Calculated properties

* Fd-3m LaNi2(100) on I-42m Cu2ZnGeS4(001): r²SCAN+rVV10 smallest cross-interface atomic separation 2.39 Å